Simulation summary

HfCo3 [R-3m]
functional: DFT (r2SCAN)
unit cell volume (hexagonal axes): 469.4 Å³
number of atoms in the cell: 36
volume per atom: 13.04 Å³

InSb₄Te₇ [P-3m1]
functional: optPBE-vdW
cell volume V (Z = 1): 406.2 Å³

Sr₈Bi₅As [I-4]
functional: DFT-PBEsol
unit cell volume (28 atoms): 977.5 Å³

NbSn₂PtS₈ [P2/m]
functional: r2SCAN+D3(BJ)+SOC
unit cell volume: 260.2 Å³
number of atoms in the cell: 12